Simulation summary

Within r2SCAN+SOC, BaSrSn (Pnma) (remark: The undoped crystal's own electrons and holes change the coefficient by 10 μV/K or more up to 10¹⁹ per cm³ at 600 K and up to 10²⁰ at 900 K, and the second set's often at heavier doping and lower temperature too. Those values, of which some even have their sign reversed, hang on the gap, and on giving electrons and holes the same relaxation time. r2SCAN usually makes a gap too narrow. HSE06 gives these bands a gap of 0.33 eV) is found to have a Seebeck coefficient α at 300 K without doping of -85 uV/K, a Seebeck coefficient α at 600 K without doping of -73 uV/K and a Seebeck coefficient α at 900 K without doping of -79 uV/K.
Within r2SCAN+SOC, CuAlZrS4 (Imma) (remark: The undoped crystal's own electrons and holes change the coefficient by 10 μV/K or more up to 10¹⁸ per cm³ at 300 K, up to 10¹⁹ at 600 K and up to 10²⁰ at 900 K, and the second set's often at heavier doping and lower temperature too. Those values, of which some even have their sign reversed, hang on the gap, and on giving electrons and holes the same relaxation time. r2SCAN usually makes a gap too narrow. HSE06 gives these bands a gap of 0.86 eV) is found to have an a-axis Seebeck coefficient αa (undoped, T = 300 K) of -245 uV/K, an a-axis Seebeck coefficient αa (undoped, T = 600 K) of -119 uV/K, an a-axis Seebeck coefficient αa (undoped, T = 900 K) of -95 uV/K, an undoped thermopower at 300 K with ∇T along b of -102 uV/K, an undoped thermopower at 600 K with ∇T along b of -27 uV/K and an undoped thermopower at 900 K with ∇T along b of -31 uV/K.
Within HSE06+SOC, In3GeO6 (Cmc2_1) is found to have a thermoelectric power of the undoped crystal parallel to the c axis at 300 K of -2 uV/K, a thermoelectric power of the undoped crystal parallel to the c axis at 600 K of -4 uV/K and a thermoelectric power of the undoped crystal parallel to the c axis at 900 K of -6 uV/K.
Cd2SnGeAs4 (I-4) was studied in HSE06+SOC, where its a-axis Seebeck coefficient αa (undoped, T = 300 K) equals -536 uV/K, its a-axis Seebeck coefficient αa (undoped, T = 600 K) equals -264 uV/K, its a-axis Seebeck coefficient αa (undoped, T = 900 K) equals -174 uV/K, its thermoelectric power of the undoped crystal parallel to the c axis at 300 K equals -436 uV/K, its thermoelectric power of the undoped crystal parallel to the c axis at 600 K equals -257 uV/K and its thermoelectric power of the undoped crystal parallel to the c axis at 900 K equals -171 uV/K.
Within HSE06+SOC, β-arsenic(III) telluride is found to have a Seebeck coefficient α at 300 K without doping of -163 uV/K, a Seebeck coefficient α at 600 K without doping of -95 uV/K and a Seebeck coefficient α at 900 K without doping of -82 uV/K.
Within HSE06+SOC, Na2Cu4S3 (C2/m) is found to have a Seebeck coefficient α at 600 K without doping of 44 uV/K and a Seebeck coefficient α at 900 K without doping of 79 uV/K.
BiCuMo2O8 (P1) was studied in r2SCAN+SOC (remark: The undoped crystal's own electrons and holes change the coefficient by 10 μV/K or more up to 10¹⁸ per cm³ at 600 K and up to 10²⁰ at 900 K, and the second set's often at heavier doping and lower temperature too. Those values, of which some even have their sign reversed, hang on the gap, and on giving electrons and holes the same relaxation time. r2SCAN usually makes a gap too narrow. HSE06 gives these bands a gap of 1.65 eV; The holes are so heavy that they may hop rather than move in bands, which the calculation assumes), where its S (undoped, highest-σ direction, 600 K) equals -466 uV/K, its S (undoped, highest-σ direction, 900 K) equals -357 uV/K, its undoped Seebeck coefficient along the second-best conducting direction at 600 K equals -637 uV/K, its undoped Seebeck coefficient along the second-best conducting direction at 900 K equals -448 uV/K, its undoped Seebeck coefficient along the third-best conducting direction at 600 K equals -274 uV/K and its undoped Seebeck coefficient along the third-best conducting direction at 900 K equals -179 uV/K.
Within HSE06+SOC, Sn2TeS6 (P-31m) is found to have a Seebeck coefficient α at 900 K without doping of -227 uV/K.
Within r2SCAN+SOC, Ag2GeTeS2 (Imm2) (remark: The undoped crystal's own electrons and holes change the coefficient by 10 μV/K or more up to 10¹⁸ per cm³ at 600 K and up to 10¹⁹ at 900 K, and the second set's often at heavier doping and lower temperature too. Those values, of which some even have their sign reversed, hang on the gap, and on giving electrons and holes the same relaxation time. r2SCAN usually makes a gap too narrow. HSE06 gives these bands a gap of 0.97 eV) is found to have a thermoelectric power of the undoped crystal parallel to the c axis at 300 K of -420 uV/K, a thermoelectric power of the undoped crystal parallel to the c axis at 600 K of -169 uV/K and a thermoelectric power of the undoped crystal parallel to the c axis at 900 K of -53 uV/K.
Ag2ScInO4 (P-3m1) was studied in r2SCAN+SOC (remark: The undoped crystal's own electrons and holes change the coefficient by 10 μV/K or more up to 10¹⁸ per cm³ at 900 K, and the second set's often at heavier doping and lower temperature too. Those values hang on the gap, and on giving electrons and holes the same relaxation time. r2SCAN usually makes a gap too narrow. HSE06 gives these bands a gap of 2.16 eV), where its Seebeck coefficient α at 900 K without doping equals -355 uV/K.
Cu2CdSiTe2S2 (Fmm2) was studied in r2SCAN+SOC (remark: The undoped crystal's own electrons and holes change the coefficient by 10 μV/K or more up to 10¹⁸ per cm³ at 600 K and up to 10¹⁹ at 900 K, and the second set's often at heavier doping and lower temperature too. Those values, of which some even have their sign reversed, hang on the gap, and on giving electrons and holes the same relaxation time. r2SCAN usually makes a gap too narrow. HSE06 gives these bands a gap of 1.14 eV), where its a-axis Seebeck coefficient αa (undoped, T = 600 K) equals -5 uV/K, its a-axis Seebeck coefficient αa (undoped, T = 900 K) equals -24 uV/K, its undoped thermopower at 600 K with ∇T along b equals -534 uV/K, its undoped thermopower at 900 K with ∇T along b equals -380 uV/K, its thermoelectric power of the undoped crystal parallel to the c axis at 600 K equals -542 uV/K and its thermoelectric power of the undoped crystal parallel to the c axis at 900 K equals -389 uV/K.
Within r2SCAN+SOC, AgAsSe2 (R-3m) (remark: The undoped crystal's own electrons and holes change the coefficient by 10 μV/K or more up to 10¹⁹ per cm³ at 300 K, up to 10²⁰ at 600 K and up to 10²⁰ at 900 K, and the second set's often at heavier doping and lower temperature too. Those values, of which some even have their sign reversed, hang on the gap, and on giving electrons and holes the same relaxation time. r2SCAN usually makes a gap too narrow. HSE06 gives these bands a gap of 0.36 eV) is found to have an a-axis Seebeck coefficient αa (undoped, T = 300 K) of -45 uV/K, an a-axis Seebeck coefficient αa (undoped, T = 600 K) of -22 uV/K, an a-axis Seebeck coefficient αa (undoped, T = 900 K) of -21 uV/K, a thermoelectric power of the undoped crystal parallel to the c axis at 300 K of -19 uV/K, a thermoelectric power of the undoped crystal parallel to the c axis at 600 K of -13 uV/K and a thermoelectric power of the undoped crystal parallel to the c axis at 900 K of -20 uV/K.